## V₅Zn in Cmmm
r2SCAN results
electronic density of states at the Fermi level N(EF): 0.80 per eV per atom